Computed values

compound & space group & method & unscreened free-electron (Drude) plasma energy [eV] & smallest principal Drude plasma energy ħω_p [eV] & plasmonic figure of merit −ε′/ε″ at 633 nm & solar absorptivity of the opaque material [%] & fraction of daylight transmitted by a 10-nm-thick film [%] & width of the hyperbolic region [eV] \\
\hline
Mg3CuAu12 & P4/mmm & r²SCAN & 7.54 & 7.24 & 2.3 & 21 & 47 & 0.00 \\